Simulation summary

crystal & space group & method & result \\
\hline
MgV2P2O10 & C2/m & HSE06 & cell volume (30 atoms) 350.1 Å³ \\
Mo3VTa2 & #123 & r2SCAN & conventional cell volume 95.28 Å³; number of atoms in the cell 6 \\
GaCo3Mg2 & #166 & PBEsol & cell volume V (hexagonal axes, 18 atoms) 242.6 Å³; volume per atom 13.48 Å³ \\
ScSbSe2Te & P2/m & rev-vdW-DF2 & conventional cell volume (Z = 2) 276.5 Å³ \\
CsCl-type AlPd & - & PBE & volume of the conventional unit cell 29.22 Å³; number of atoms in the cell 2 \\
Ti2OF5 & #139 & r2SCAN & conventional cell volume (16 atoms) 230.2 Å³ \\
Os3GdB2 & #191 & r2SCAN & unit cell volume (Z = 1) 80.40 Å³ \\
PdYMg & #194 & PBEsol & cell volume 125.6 Å³; number of formula units Z 2 \\